DFT results

formula, space group, system, method, remark, result
NiAs-type BaO, P63/mmc, electrons, HSE06 + SOC, -, highest power factor over relaxation time (300 K) 10 ×10¹⁰ W/(m K² s); highest power factor over relaxation time (600 K) 29 ×10¹⁰ W/(m K² s); highest power factor over relaxation time (900 K) 54 ×10¹⁰ W/(m K² s)
β-calcium pentafluoroaluminate, -, p-type transport, HSE06 + SOC, "The holes are so heavy that they may hop rather than move in bands, which the calculation assumes", highest power factor over relaxation time (300 K) 7.8 ×10¹⁰ W/(m K² s); highest power factor over relaxation time (600 K) 7.3 ×10¹⁰ W/(m K² s); highest power factor over relaxation time (900 K) 5.9 ×10¹⁰ W/(m K² s)
diindium pentatelluride, I4/m, electrons in the conduction band, HSE06 + SOC, -, "highest power factor over relaxation time (with a coefficient of at least 100 microvolt per K, 300 K) 18 ×10¹⁰ W/(m K² s)"
AlAgGeS4, I-4, p-type transport, HSE06 + SOC, -, highest power factor over relaxation time (300 K) 19 ×10¹⁰ W/(m K² s); highest power factor over relaxation time (600 K) 34 ×10¹⁰ W/(m K² s); highest power factor over relaxation time (900 K) 37 ×10¹⁰ W/(m K² s)